DFT results

Calculations on rhombohedral AgAuPdLa [R3m] with r2SCAN+SOC yield an electronic density of states near the Fermi level (within about 0.2 eV) of 0.387 states/eV per atom and a mean magnitude of the group velocity on the Fermi surface of 5.559 10⁵ m/s.
Calculations on Zn4NiSe5 [P1] with HSE06 yield a theoretical Eg (direct) of 2.02 eV.